DFT results

compound  space group  method  result
Cr2GaGe  P21/m, #11  DFT-r2SCAN  volume of the conventional unit cell 127.8 Å³; number of formula units Z 2
CdIn5  P4/mmm, #123  PET-OMAD-S (machine-learned potential)  volume of the conventional unit cell 149.1 Å³; number of atoms in the cell 6
MoSeTe  P-6m2  r2SCAN+rVV10  volume of the conventional unit cell 138.1 Å³; number of formula units Z 2; volume per atom 23.02 Å³
Al2As2Ga2PSb  C2, #5  GFN1-xTB (tight binding)  volume of the conventional unit cell 375.7 Å³; number of atoms in the cell 16